At the r²SCAN+U level, O6Sr2TiV (space group C2/m, no. 12) shows a distance to the convex hull of 9 meV atom⁻¹ and a crystal density of 5.25 g/cm^3.
At the r²SCAN+rVV10 level, CaLa2GaN (space group P4/mmm) shows a shear modulus of 46.3 GPa, a Young's modulus of 113 GPa, a Poisson ratio (ν) of 0.22, a crystal density of 5.40 g/cm^3, a B of 68.3 GPa and an AU of 0.05.
At the DFT-r2SCAN level, VCrRuSi (space group F-43m) shows a plasma frequency ωp of 3.42 eV, a root mean square (RMS) electron velocity on the Fermi surface of 3.65 ×10⁵ m/s, a ρ0 × λ of 16.4 ×10⁻¹⁶ Ω m² and a charge-current spin polarization Pj of -100 %.
At the DFT-r2SCAN level, MgS4Y2 (space group Pnma, no. 62) shows a me* along b of 0.34 m0, an a-axis electron effective mass of 1.3 m0 and a c-axis electron effective mass of 2.0 m0.
According to DFT-r2SCAN, Cu6Pd12Te (space group R-3, no. 148) has an atomic volume of 14.3 Å^3/atom.
At the HISS level, the (10-11) surface of Ag2SrTe2 (space group P-3m1, no. 164) (thickness t = 14.2 Å) shows a CBM depth below vacuum of 2.72 eV.
According to DFT-r2SCAN, CaPdIn (space group Pnma) (remark: without LO-TO splitting) has a highest phonon wavenumber at q = 0 (without LO–TO splitting) of 192 1/cm.
At the r²SCAN+U shifted to the HSE06 gap level, CrNa3O6Y2 (space group C2/m, no. 12) shows a refractive index at 589 nm normal to the ab plane of 1.79, a refractive index along the a axis at 589 nm of 1.89 and a refractive index nb at 589 nm of 1.89.